Calculated properties

When trigonal IrRhLaO₆ [P3̄1c] is calculated with r2SCAN, the rms thermal displacement of O atoms parallel to c at 298 K is 0.104 Å and the O RMS displacement ⊥ c at 298 K is 0.091 Å.
When orthorhombic Ni₂BaSi₂ [Cmcm] is calculated with r2SCAN, the root mean square displacement (RMSD) of Ba along the crystallographic a axis at 298 K is 0.137 Å, the RMS atomic displacement (Ba, b axis, 298 K) is 0.091 Å, the rms thermal displacement of Ba atoms parallel to c at 298 K is 0.090 Å, the root mean square displacement (RMSD) of Ni along the crystallographic a axis at 298 K is 0.070 Å, the RMS atomic displacement (Ni, b axis, 298 K) is 0.075 Å and the rms thermal displacement of Ni atoms parallel to c at 298 K is 0.103 Å.
We ran r2SCAN+U on orthorhombic TiSmO₃ [Pnma] and found that its root mean square displacement (RMSD) of O along the crystallographic a axis at 298 K is 0.079 Å, its RMS atomic displacement (O, b axis, 298 K) is 0.079 Å and its rms thermal displacement of O atoms parallel to c at 298 K is 0.078 Å.
We ran r2SCAN+rVV10 on Fe(H2PO2)3 [R-3] and found that its rms thermal displacement of O atoms parallel to c at 298 K is 0.103 Å and its O RMS displacement ⊥ c at 298 K is 0.138 Å.
When tetragonal InAgSiSe₄ [I4̄] is calculated with r2SCAN+rVV10, the rms thermal displacement of Se atoms parallel to c at 298 K is 0.117 Å and the Se RMS displacement ⊥ c at 298 K is 0.111 Å.
We ran r2SCAN on rhombohedral YSiO [R3̄m] and found that its rms thermal displacement of Y atoms parallel to c at 298 K is 0.067 Å, its Y RMS displacement ⊥ c at 298 K is 0.068 Å, its rms thermal displacement of Si atoms parallel to c at 298 K is 0.074 Å, its Si RMS displacement ⊥ c at 298 K is 0.075 Å, its rms thermal displacement of O atoms parallel to c at 298 K is 0.077 Å and its O RMS displacement ⊥ c at 298 K is 0.077 Å.
We ran r2SCAN+U on orthorhombic perovskite neodymium cobaltite and found that its root mean square displacement (RMSD) of O along the crystallographic a axis at 298 K is 0.077 Å, its RMS atomic displacement (O, b axis, 298 K) is 0.072 Å and its rms thermal displacement of O atoms parallel to c at 298 K is 0.071 Å.
When Sr2TmSbO6 [P21/c] is calculated with r2SCAN, the root mean square displacement (RMSD) of Sr along the crystallographic a axis at 298 K is 0.083 Å, the RMS atomic displacement (Sr, b axis, 298 K) is 0.088 Å, the rms thermal displacement of Sr atoms parallel to c at 298 K is 0.083 Å, the root mean square displacement (RMSD) of Tm along the crystallographic a axis at 298 K is 0.058 Å, the RMS atomic displacement (Tm, b axis, 298 K) is 0.058 Å and the rms thermal displacement of Tm atoms parallel to c at 298 K is 0.058 Å.
When CuAlGeTe4 [I-4] is calculated with r2SCAN+rVV10, the rms thermal displacement of Cu atoms parallel to c at 298 K is 0.132 Å, the Cu RMS displacement ⊥ c at 298 K is 0.127 Å, the rms thermal displacement of Al atoms parallel to c at 298 K is 0.109 Å, the Al RMS displacement ⊥ c at 298 K is 0.117 Å, the rms thermal displacement of Ge atoms parallel to c at 298 K is 0.106 Å and the Ge RMS displacement ⊥ c at 298 K is 0.105 Å.
We ran r2SCAN+rVV10 on trigonal Bi₄GeTe₆S [P3̄m1] and found that its rms thermal displacement of Bi atoms parallel to c at 298 K is 0.131 Å, its Bi RMS displacement ⊥ c at 298 K is 0.111 Å, its rms thermal displacement of Ge atoms parallel to c at 298 K is 0.145 Å, its Ge RMS displacement ⊥ c at 298 K is 0.134 Å, its rms thermal displacement of Te atoms parallel to c at 298 K is 0.113 Å and its Te RMS displacement ⊥ c at 298 K is 0.102 Å.
When δ-germanium disulfide [I4₁/acd] is calculated with r2SCAN+rVV10, the rms thermal displacement of Ge atoms parallel to c at 298 K is 0.113 Å, the Ge RMS displacement ⊥ c at 298 K is 0.109 Å, the rms thermal displacement of S atoms parallel to c at 298 K is 0.135 Å and the S RMS displacement ⊥ c at 298 K is 0.127 Å.
We ran r2SCAN+U+rVV10 on monoclinic TiCsI₃ [C2/c] and found that its root mean square displacement (RMSD) of I along the crystallographic a axis at 298 K is 0.163 Å, its RMS atomic displacement (I, b axis, 298 K) is 0.161 Å and its rms thermal displacement of I atoms parallel to c at 298 K is 0.182 Å.
When monoclinic SmLiO₂ [P2₁/c] is calculated with r2SCAN, the root mean square displacement (RMSD) of O along the crystallographic a axis at 298 K is 0.075 Å, the RMS atomic displacement (O, b axis, 298 K) is 0.075 Å and the rms thermal displacement of O atoms parallel to c at 298 K is 0.081 Å.
When 3R-tungsten disulfide is calculated with r2SCAN+rVV10, the rms thermal displacement of W atoms parallel to c at 298 K is 0.076 Å, the W RMS displacement ⊥ c at 298 K is 0.055 Å, the rms thermal displacement of S atoms parallel to c at 298 K is 0.080 Å and the S RMS displacement ⊥ c at 298 K is 0.069 Å.
We ran r2SCAN on orthorhombic Ag₂GeSeS₂ [Cmc2₁] and found that its root mean square displacement (RMSD) of Se along the crystallographic a axis at 298 K is 0.194 Å, its RMS atomic displacement (Se, b axis, 298 K) is 0.112 Å, its rms thermal displacement of Se atoms parallel to c at 298 K is 0.111 Å, its root mean square displacement (RMSD) of S along the crystallographic a axis at 298 K is 0.136 Å, its RMS atomic displacement (S, b axis, 298 K) is 0.155 Å and its rms thermal displacement of S atoms parallel to c at 298 K is 0.169 Å.
When monoclinic MnMg₄O₅ [C2/m] is calculated with r2SCAN+U, the root mean square displacement (RMSD) of Mg along the crystallographic a axis at 298 K is 0.065 Å, the RMS atomic displacement (Mg, b axis, 298 K) is 0.065 Å, the rms thermal displacement of Mg atoms parallel to c at 298 K is 0.065 Å, the root mean square displacement (RMSD) of Mn along the crystallographic a axis at 298 K is 0.065 Å, the RMS atomic displacement (Mn, b axis, 298 K) is 0.068 Å and the rms thermal displacement of Mn atoms parallel to c at 298 K is 0.065 Å.